First-principles data

Compound  Symmetry  Method  Shear modulus [GPa]  Young's modulus [GPa]
Cs₂SnAs₂Se₉  P2₁  r²SCAN+rVV10  6  17